Simulation summary

formula, symmetry, functional, result
CuInZrTe₃, No. 62, r2SCAN+rVV10, "plasma frequency ωp 0.25 eV; Fermi velocity vF (rms) 1.85 ×10⁵ m/s; ωp,min 0.20 eV; maximum Drude plasma frequency 0.31 eV"
LaCu₂Al, No. 194, DFT-r2SCAN, "plasma frequency ωp 4.15 eV; Fermi velocity vF (rms) 4.31 ×10⁵ m/s; ρ0 × λ 14.6 ×10⁻¹⁶ Ω m²; ωp,min 3.13 eV; maximum Drude plasma frequency 4.58 eV; resistivity scaling figure of merit ρλ for the best axis 13.7 ×10⁻¹⁶ Ω m²"